Simulation summary

* Zr₂ZnAl in Pmmm: r2SCAN+D3(BJ)-ATM+SOC unit cell volume 74.22 Å³, number of formula units Z 1
* Ni₄Au₂Ag₃ in C2/m: EAM (force field) unit cell volume 263.6 Å³, number of atoms in the cell 18, volume per atom 14.64 Å³
* Sn₂SiS₂Se₄ in P3m1: r2SCAN+D3(BJ) unit cell volume 211.8 Å³, number of formula units Z 1
* ScIn₂AlO₆ in R3: SevenNet-0 (machine-learned potential) unit-cell volume (hexagonal axes, 30 atoms) 348.8 Å³, volume per atom 11.63 Å³
* B2 CoFe: PBEsol cell volume (2 atoms) 22.21 Å³
* 2H-WTe₂ in P6₃/mmc: rev-vdW-DF2 unit-cell volume 152.8 Å³, number of atoms in the cell 6
* In₂GaPSb₂ in P3m1: r2SCAN unit cell volume (6 atoms) 179.2 Å³
* Mo₂Ru₂CN₃ in P3m1: PET-MAD-S 1.6 (machine-learned potential) cell volume V 84.91 Å³, number of atoms in the cell 8, volume per atom 10.61 Å³
* PtO₂ in R3̄m: r2SCAN+rVV10 cell volume (hexagonal axes, 9 atoms) 106.3 Å³
* PdSnF₈ in C2/m: r2SCAN volume of the conventional unit cell (Z = 2) 261.0 Å³, volume per atom 13.05 Å³
* La₂OS₂ in P4/nmm: MACE-MPA-0+D3(BJ) (machine-learned potential) unit-cell volume (10 atoms) 233.5 Å³, volume per atom 23.35 Å³
* Ba₃CdO₄ in Pm3̄m: MACE-MPA-0 (machine-learned potential) unit-cell volume (Z = 1) 160.5 Å³
* BaCd₂CuO₄ in Amm2: PBEsol unit-cell volume 267.9 Å³, number of formula units Z 2, volume per atom 16.74 Å³
* K2TaNbO6 in P4/mmm: r2SCAN+SOC unit-cell volume (10 atoms) 127.3 Å³, volume per atom 12.73 Å³
* CsNaCdTe2 in I-4m2: PBEsol volume of the unit cell (10 atoms) 350.1 Å³
* Sc₃PbSe₄ in Pm3̄m: PET-OMAD-S (machine-learned potential) conventional cell volume (8 atoms) 176.1 Å³